Simulation summary

triclinic CuSe2Br6 (P-1) / r²SCAN+rVV10 / distance to the next valence band of its spin 0.52 eV
monoclinic TlCuAsCl6 (C2) / r²SCAN+rVV10 / distance to the next valence band of its spin 0.04 eV
Cs2FeVS4 (Fddd) / r²SCAN+rVV10 / distance to the next valence band of its spin 0.00 eV
orthorhombic NaCuMg2F8 (Cmmm) / r2SCAN meta-GGA / distance to the next valence band of its spin 0.00 eV
rhombohedral MnBr2 (R-3m) / r²SCAN+U+rVV10 / distance to the next valence band of its spin 0.00 eV
orthorhombic AgF2 (Pbcn) / r²SCAN+rVV10 / distance to the next valence band of its spin 0.00 eV
LiTlFeBr4 (I-4) / r²SCAN+U+rVV10 / distance to the next valence band of its spin 0.19 eV
Cu5O2(AsO4)2 (P-1) / r2SCAN meta-GGA / distance to the next valence band of its spin 0.31 eV